Formula, Space group, Method, Volume of the unit cell (12 atoms) [Å³], Volume per atom [Å³]
BaAgMnSe₃, P2₁/m, r2SCAN meta-GGA, 298.8, 24.90